Computed values

formula	symmetry	case	functional	work function [eV]	experiment
hexagonal NbB2	-	(10-10) surface plane, a half-occupied layer of Nb termination above B	r²SCAN	3.5	NbB2 (P6/mmm): work function = 3.65 eV (thermionic emission)
Zr4Sc5N10	C2/m, #12	(20-1) surface plane, Sc2Zr2N5 termination above N	r²SCAN	2.8	-
NbWSnS6	-	P substituting for S (next to 2 Nb and 1 W) in a sheet, 1 in 30	GGA-PBEsol	5.8	-
Zr2HfS	P4_2/n, #86	(110) surface plane	r²SCAN	3.2	-